Crystal & Space group & Case & Functional & Result \\
\hline
Ba$_3$Se$_2$S & #164 & at 300 K & r2SCAN+rVV10 & κ$_L$,a 5.5 W/mK; b-axis lattice thermal conductivity 5.5 W/mK; phonon thermal conductivity parallel to c 5.7 W/mK \\
Hf2Cr4Al3C3 & C2/c & - & r2SCAN meta-GGA & formation energy -0.44 eV atom⁻¹ \\
In$_3$ZrMg$_2$ & #65 & - & r2SCAN meta-GGA & CIELAB lightness L* 82; color coordinate a* 0.00; b* (CIELAB color) -1; colour coordinate C* (CIELAB) 1 \\
Rh2PtZn & C2/m & - & r2SCAN meta-GGA & formation energy -0.23 eV atom⁻¹ \\